DFT results

When γ-titanium monoaluminide (P4/mmm, no. 123) is calculated with r²SCAN, the shear modulus is 77 GPa and the Young's modulus is 189 GPa. In experiments on TiAl (γ, P4/mmm), the shear modulus is 75.7 GPa (298 K) and the Young's modulus is 170 GPa (approximate value).
We ran r²SCAN on LaRh2GeP (P4/nmm, no. 129) and found that its shear modulus is 58.1 GPa, its Young's modulus is 155 GPa, its transverse contraction ratio is 0.33, its mass per unit volume is 8.47 g/cm^3, its bulk modulus under hydrostatic loading is 155 GPa and its universal anisotropy index A^U is 0.48.